Simulation summary

crystal	space group	case	functional	calculated E_gap [eV]	lab value
Cl5GaPa	C2/c	-	HSE06	3.29	-
TiNiSi4	R-3m	-	HSE12s	0.00	-
BaLu4O8Pb	Amm2	(001) in-plane biaxial strain of -1.5%	HSE06	3.98	-
C10H14O4Pt	P-1	(001) in-plane biaxial strain of +1%	HSE06	3.54	-
magnesium titanate	R32	-	DSH	4.35	MgTiO3 (geikielite, R-3): band gap 3.7 eV
Ni0.875Zn0.125TiO3	R-3	random alloy	HSE06	4.27	-
Au2Ni6Pb5Sn7	Pm	-	r2SCAN	0.00	-
chalcopyrite zinc silicon phosphide	-	-3% [110] uniaxial strain	HSE12s	1.96	unstrained ZnSiP2 (chalcopyrite, I-42d): band gap 2.1 eV